[r2SCAN+rVV10] Y6RhTe5 [C2/m, No. 12] (remark: the magnetic order is undecided): magnetic moment = 0.08 Bohr magnetons per atom
[DFT (r2SCAN)] K4UO2(PO4)2 [P42/nmc]: ρ = 3.63 g/cc, energy relative to the most stable decomposition products = -42 meV/atom, cohesion energy = 5.29 eV atom⁻¹
[DFT (r2SCAN)] K5SiO4(OH) [C2/m]: average K Bader charge = 0.83 e, average H Bader charge = 0.49 e, average Si Bader charge = 3.27 e, average O Bader charge = -1.58 e
[hybrid DFT (HSE06)] β-uranium(V,VI) oxide: largest magnitude of the magnetisation integrated over one U-centred atomic sphere = 0.88 Bohr magnetons
[hybrid DFT (HSE06)] wurtzite zinc(II) oxide, aluminum substituting for zinc adjacent to a zinc vacancy (remark: shallow levels aren't counted): highest stable charge state = 1 e, lower limit of the stable charge-state range = -1 e
[DFT (r2SCAN)] CaRuIrGe2 [I-4m2, No. 119]: electric field gradient Vzz at Ge = 6.37 ×10²¹ V/m², Ge quadrupolar asymmetry parameter ηQ = 0.36, Ge NQCC (absolute value) = 30.2 MHz, highest Ge NQR frequency = 4.98 MHz
[DFT (r2SCAN)] LiNi4Al3 [P4/mmm, No. 123]: orbital-resolved DOS at EF for Ni 3d (eV⁻¹ per Ni atom) = 0.50, orbital-resolved DOS at EF for Al 3p (eV⁻¹ per Al atom) = 0.26
[DFT (r2SCAN)] Ca2AgAu [Pmc21, No. 26]: electric field gradient Vzz at Ag = 5.35 ×10²¹ V/m², Ag quadrupolar asymmetry parameter ηQ = 0.91
[LDA (VWN)] AuIF6 [Fm-3m, No. 225] (remark: doubtful: it includes the strain energy of another functional's geometry): total-energy difference E − E_Immm = -0.080 meV/atom
[TASK] ScAs3S6 [P21/m, No. 11], tin substituting for arsenic (site 1 of 3), 1 in every 12 substituted (remark: doubtful: the cells may differ in a second way, such as a distortion that only some of them made, so their differences needn't come from the stated change): calculated largest Eg near the Fermi energy = 1.103 eV
[hybrid DFT (HSE06)] Cs2AgPbBr5Cl [I4mm, No. 107]: calculated Eg = 0.00 eV
[r2SCAN with HSE06 band edges] Sr2Bi2O2Se3 [C2/m], Eu on Bi's site: FWHM at room temperature of the luminescence from electron capture by a centre of charge 0 = 0.31 eV
[r2SCAN+rVV10] hexagonal YB2(10-10) deposited on rhombohedral Bi2Te2Se(0001) (remark: this method failed a lab check: work of separation): work of separation W_sep = 1.55 J m-2
[DFT (r2SCAN)] CaMgPt2Si2 [P-3m1, No. 164]: L* (CIELAB colour) = 84, colour parameter a* = -3, CIELAB b* = 24, C* = 24
[hybrid DFT (HSE06)] corundum (aluminium oxide), carbon substituting for aluminum adjacent to zinc substituting for aluminum (remark: C_Al–Zn_Al(-3) has rearranged away from the named sites; the host may rearrange around C_Al–Zn_Al(-3)): transition level ε(2-/3-) measured from the VBM = 6.07 eV, transition level ε(2-/3-) measured down from the CBM = 2.04 eV
[r2SCAN+U] BaTi6O12 [P-1, No. 2]: hole effective density of states (Nv) at room temperature = 4.8e+20 per cm³, splitting between the top valence band and the next same-spin band = 0.00 eV, absolute energy difference between the majority- and minority-spin VBMs = 2.79 eV